Simulation summary

Compound & Space group & Case & Theory & Remark & Result \\
\hline
SiSe$_{2}$ & I4/mcm, tetragonal & antisite Si on the Se sublattice, in the growth that favours it most & r2SCAN+rVV10 with HSE06 band edges & further charges may be stable & formation energy for E$_{F}$ in the middle of the band gap 2.55 eV \\
HfGeSe$_{4}$ & Cmc2$_{1}$, orthorhombic & - & r2SCAN+rVV10 & - & modulus of rigidity 22.3 GPa; modulus of elasticity 54.2 GPa; Poisson's coefficient ν 0.22; theoretical density 6.46 g/cm^3; bulk modulus −V(∂P/∂V) 27.5 GPa; universal anisotropy index (5G_V/G$_{R}$ + K$_{V}$/K$_{R}$ − 6) 1.5 \\
K$_{2}$CaV$_{2}$O$_{7}$ & P$\bar{1}$, triclinic & holes & r2SCAN + spin-orbit coupling & The holes are so heavy that they may hop rather than move in bands, which the calculation assumes & S (900 K, doping 1e+18 cm⁻³) 798 μV/K; S (900 K, doping 1e+19 cm⁻³) 600 μV/K; S (900 K, doping 1e+20 cm⁻³) 402 μV/K; S (900 K, doping 1e+21 cm⁻³) 202 μV/K \\
K$_{3}$BAs$_{2}$ & C2/c, monoclinic & - & r2SCAN+rVV10 & - & d$_{NN}$(B–As) 1.87 angstrom; d$_{NN}$(K–B) 3.08 angstrom \\
ScRuGe & P$\bar{6}$2m, hexagonal & - & PBEsol & - & density of states within about 0.2 eV of the Fermi energy 0.331 states/eV per atom \\
Y$_{6}$PdBr$_{10}$ & P$\bar{1}$, triclinic & holes & r2SCAN + spin-orbit coupling & The undoped crystal's own electrons and holes change the coefficient by 10 μV/K or more up to 10¹⁹ per cm³ at 600 K and up to 10²⁰ at 900 K, and the second set's often at heavier doping and lower temperature too. Those values, of which some even have their sign reversed, hang on the gap, and on giving electrons and holes the same relaxation time. r2SCAN usually makes a gap too narrow. HSE06 gives these bands a gap of 0.72 eV & S (900 K, doping 1e+18 cm⁻³) -213 μV/K; S (900 K, doping 1e+19 cm⁻³) -150 μV/K; S (900 K, doping 1e+20 cm⁻³) 213 μV/K; S (900 K, doping 1e+21 cm⁻³) 114 μV/K \\
CrAuPd$_{6}$ & P4/mmm, tetragonal & - & LDA & not the ground state & total magnetic moment per atom 0.3 μB per atom \\
KGe2N3 & Cmc21 & - & r2SCAN shifted to the HSE06 gap & - & a-axis refractive index at 589 nm 2.24; refractive index at 589 nm for light polarized along b 2.14; n$_{c}$(589 nm) 2.14 \\